DFT results

VASP (PBE, one k-point) gives Te in 3 µm of silicon, doped to 5e14 cm⁻³ a trap depth E_c − E_t of the last level of 0.382 eV.